DFT-r2SCAN gives Al$_{3}$Hf$_{3}$Pd [Cmcm] a density of states at the Fermi energy including spin-orbit interaction of 0.49 per eV per atom.

DFT-r2SCAN predicts that TaTi$_{3}$W [C2/m] has a density of states at the Fermi energy including spin-orbit interaction of 1.20 per eV per atom and an E$_{coh}$ with spin-orbit coupling of 5.79 eV atom⁻¹.